{"compound": "rhombohedral V₂Nb₂MoWP₆", "space_group": "R3, no. 146", "method": "DFT-r2SCAN", "cell volume (hexagonal axes, 36 atoms) [Å³]": 525.9}
{"compound": "cubic ScN", "method": "DFT (LDA)", "unit cell volume [Å³]": 86.52, "number of formula units Z": 4, "volume per atom [Å³]": 10.82}
{"compound": "TiWC", "space_group": "I-4m2", "method": "DFT-PBE", "unit cell volume [Å³]": 156.5, "number of formula units Z": 4, "volume per atom [Å³]": 13.04}
{"compound": "monoclinic CaNiScO₄", "space_group": "Pc, no. 7", "method": "r²SCAN+U", "cell volume V [Å³]": 318.6, "number of formula units Z": 4}
{"compound": "Cr3Si-type V₃Ge", "method": "DFT-PBEsol", "cell volume (8 atoms) [Å³]": 104.1}
{"compound": "trigonal BaSr₂Cl₆", "space_group": "P3̄m1, no. 164", "method": "DFT-r2SCAN", "unit cell volume [Å³]": 269.8, "number of formula units Z": 1}
{"compound": "monoclinic Sc₂TiN₃", "space_group": "C2/m, no. 12", "method": "DFT-r2SCAN", "unit cell volume (Z = 4) [Å³]": 256.1}
{"compound": "rock-salt YN", "method": "DFT-PBEsol", "volume of the conventional unit cell [Å³]": 114.4, "number of formula units Z": 4}
{"compound": "orthorhombic Pr₂Cr₂Si₄C", "space_group": "Cmmm, no. 65", "method": "DFT-PBE", "cell volume V (Z = 2) [Å³]": 296.3}
{"compound": "monoclinic Sr₅CaAg₄Zn₂", "space_group": "C2/m, no. 12", "method": "r²SCAN+D3(BJ)", "unit-cell volume [Å³]": 669.2, "number of formula units Z": 2, "volume per atom [Å³]": 27.88}
{"compound": "tetragonal Li₂B₄O₇", "space_group": "I4₁cd, no. 110", "method": "HSE06+D3", "conventional cell volume [Å³]": 906.9, "number of formula units Z": 8, "volume per atom [Å³]": 8.720}
{"compound": "tetragonal Cd₂GeSiP₄", "space_group": "I4̄, no. 82", "method": "r²SCANh", "volume of the conventional unit cell [Å³]": 347.5, "number of formula units Z": 2}
{"compound": "BaInI2Cl", "space_group": "P-6m2", "method": "r²SCANh", "cell volume [Å³]": 206.2, "number of formula units Z": 1}
{"compound": "monoclinic SrCo₂P₃", "space_group": "P2₁/c, no. 14", "method": "DFT-PBE", "volume of the unit cell (24 atoms) [Å³]": 439.2}
{"compound": "orthorhombic YHf₂Zr", "space_group": "Pmm2, no. 25", "method": "DFT-PBE", "volume of the conventional unit cell (4 atoms) [Å³]": 98.31}
{"compound": "In2Al2NP3", "space_group": "P3m1", "method": "Hartree-Fock", "volume of the conventional unit cell (8 atoms) [Å³]": 167.7, "volume per atom [Å³]": 20.97}